| Formula | Space group | Theory | Result |
|---|---|---|---|
| Sr2P2TeO9 | P-1 | r²SCAN | hole effective mass at 16° from the normal to the ac plane 3.0 mₑ; effective mass of holes in a direction inclined at 8° to [10−1] 6.2 mₑ; effective mass of holes in a direction inclined at 10° to [111] 14 mₑ |
| AuPbRbS2 | Cmme | r²SCAN+rVV10 | hole eff. mass (b direction) 0.75 mₑ; hole effective mass along a 1.5 mₑ; effective mass of holes in the c direction 2.0 mₑ |
| Ta2O5 | Pmma | r²SCAN | hole eff. mass (b direction) 1.1 mₑ; hole effective mass along a 2.6 mₑ; effective mass of holes in the c direction 3.3 mₑ |
| Ti2MnO5 | C2/c | r²SCAN+U | mh at 10° to the (100) plane normal 2.3 mₑ; hole eff. mass (b direction) 3.9 mₑ; hole effective mass mh* at 10° from [001] 4.2 mₑ |
| ordered Rb0.2K0.8Cl | C2/m | r²SCAN+rVV10 | mh at 4° to the (100) plane normal 3.7 mₑ; hole eff. mass (b direction) 3.7 mₑ; hole effective mass mh* at 4° from [001] 3.9 mₑ |
| KLaTe4 | P4/nbm | r²SCAN+rVV10 | mh (∥ ab) 0.33 mₑ; effective mass of holes in the c direction 16 mₑ |
| As2Se3 | P-3m1 | r²SCAN+rVV10 | mh (∥ ab) 0.47 mₑ; effective mass of holes in the c direction 0.47 mₑ |
| VZrCrO6 | P4_2nm | r²SCAN+U | mh (∥ ab) 2.3 mₑ; effective mass of holes in the c direction 8.6 mₑ |
| KP2HS6 | C2/c | r²SCAN+rVV10 | mh* normal to the bc plane 0.73 mₑ; hole eff. mass (b direction) 5.9 mₑ; effective mass of holes in the c direction 12 mₑ |
| TaNaO2 | P6_3/mmc | r²SCAN | mh (∥ ab) 0.63 mₑ; effective mass of holes in the c direction 0.99 mₑ |
| Ho2PmRb3Se6 | C2/m | r²SCAN+rVV10 | hole effective mass along a 0.52 mₑ; hole eff. mass (b direction) 0.52 mₑ; hole effective mass perpendicular to the ab plane 3.4 mₑ |
| Cd3Ir2H12 | P1 | r²SCAN | hole effective mass at 7° from the a axis 0.37 mₑ; effective mass of holes in a direction inclined at 10° to [1−1−1] 0.81 mₑ; hole effective mass at 32° from the normal to the ac plane 3.3 mₑ |